Valence-band holes in Cs$_2$Li$_2$TiO$_4$ (P$\bar{1}$) was studied in r²SCAN + SOC (remark: The holes are so heavy that they may hop rather than move in bands, which the calculation assumes), where its S at carrier concentration 1e+18 cm⁻³ and T = 300 K equals 724 uV/K, its S at carrier concentration 1e+19 cm⁻³ and T = 300 K equals 526 uV/K, its S at carrier concentration 1e+20 cm⁻³ and T = 300 K equals 327 uV/K and its S at carrier concentration 1e+21 cm⁻³ and T = 300 K equals 127 uV/K.
N-type conduction in antifluorite potassium chloroplatinate was studied in HSE06 + SOC, where its S at carrier concentration 1e+18 cm⁻³ and T = 300 K equals -528 uV/K, its S at carrier concentration 1e+19 cm⁻³ and T = 300 K equals -332 uV/K, its S at carrier concentration 1e+20 cm⁻³ and T = 300 K equals -150 uV/K and its S at carrier concentration 1e+21 cm⁻³ and T = 300 K equals -40 uV/K.
Within HSE06 + SOC, holes in Mg2SnO4 (Pbam) is found to have a S at carrier concentration 1e+18 cm⁻³ and T = 300 K of 602 uV/K, a S at carrier concentration 1e+19 cm⁻³ and T = 300 K of 407 uV/K, a S at carrier concentration 1e+20 cm⁻³ and T = 300 K of 237 uV/K and a S at carrier concentration 1e+21 cm⁻³ and T = 300 K of 134 uV/K.
N-type conduction in InTeS (P2$_1$/c) was studied in r²SCAN + SOC (remark: The undoped crystal's own electrons and holes change the coefficient by 10 μV/K or more up to 10¹⁹ per cm³ at 300 K, up to 10²⁰ at 600 K and up to 10²⁰ at 900 K, and the second set's often at heavier doping and lower temperature too. Those values, of which some even have their sign reversed, hang on the gap, and on giving electrons and holes the same relaxation time. r2SCAN usually makes a gap too narrow. HSE06 gives these bands a gap of 0.46 eV), where its S at carrier concentration 1e+18 cm⁻³ and T = 300 K equals -37 uV/K, its S at carrier concentration 1e+19 cm⁻³ and T = 300 K equals -176 uV/K and its S at carrier concentration 1e+20 cm⁻³ and T = 300 K equals -75 uV/K.